Formula  Symmetry  Theory  Remark  Result
F6 Mg1 Mn1 V1  P4_2nm  r2SCAN+U and HSE06  signs depend on the cell's orientation  piezoelectric charge constant (d15) 0.5 pC/N; piezoelectric charge constant (d31) 0.5 pC/N; piezoelectric charge constant (d33) -0.8 pC/N
Al1 Cu1 P2 S6  R3  r2SCAN+rVV10 and r2SCAN  signs depend on the cell's orientation  piezoelectric charge constant (d11) 1.5 pC/N; piezoelectric charge constant (d14) -1.2 pC/N; piezoelectric charge constant (d15) 7.0 pC/N; piezoelectric charge constant (d22) -0.8 pC/N; piezoelectric charge constant (d31) -0.4 pC/N; piezoelectric charge constant (d33) 2.9 pC/N
Be1 Mg1 Te2  Pmn2_1  r2SCAN+rVV10 and r2SCAN  signs depend on the cell's orientation  piezoelectric charge constant (d15) -1.0 pC/N; piezoelectric charge constant (d24) 0.8 pC/N; piezoelectric charge constant (d31) 0.8 pC/N; piezoelectric charge constant (d32) 0.9 pC/N; piezoelectric charge constant (d33) -2.4 pC/N
B3 Ca4 O10 Tb1  Cm  r2SCAN meta-GGA  signs depend on the cell's orientation  piezoelectric charge constant (d31) 2.7 pC/N; piezoelectric charge constant (d32) 3.3 pC/N; piezoelectric charge constant (d33) -3.7 pC/N; piezoelectric charge constant (d35) -1.8 pC/N
Ag2 Mg1 S1 Se3 Si1  Cm  r2SCAN meta-GGA  signs depend on the cell's orientation  piezoelectric charge constant (d11) -1.0 pC/N; piezoelectric charge constant (d12) -0.1 pC/N; piezoelectric charge constant (d13) 1.1 pC/N; piezoelectric charge constant (d15) -9.5 pC/N; piezoelectric charge constant (d24) 12.3 pC/N; piezoelectric charge constant (d26) 1.8 pC/N
Cr1 Mo1 O4  I4_1md  r2SCAN+U and HSE06  signs depend on the cell's orientation  piezoelectric charge constant (d15) -2.6 pC/N; piezoelectric charge constant (d31) 1.6 pC/N; piezoelectric charge constant (d33) -6.0 pC/N